DFT results

r2SCAN+rVV10 run on SmTeI (Pmmn) finished: electron effective mass m* = 0.80 m_e
DFT (PBEsol) run on Y₃TaS₇ (yttrium tantalum sulfide) (Cmcm) (remark: doubtful) finished: electron effective mass m* = 0.31 m_e
DFT (r2SCAN) run on In2O3 (C2/m) finished: electron effective mass m* = 0.16 m_e; vs observed: In2O3 (Ia-3): electron mass = 0.3 m_e (density-of-states)
r2SCAN+rVV10 run on antimony trifluoride (SbF₃) (Ama2) finished: electron effective mass m* = 1.60 m_e